Formula & Symmetry & System & Method & Cell parameter a [Å] & c-axis lattice parameter [Å] & Mean separation between the doped site and its nearest neighbour (NN) [Å] & Change in average atomic volume [%] \\
\hline
PbSe$_2$ & I4/mcm & Sn$_{\mathrm{Se}}$ center, 6.25% Sn & r2SCAN meta-GGA & 6.512 & 7.803 & 2.574 & 1.048 \\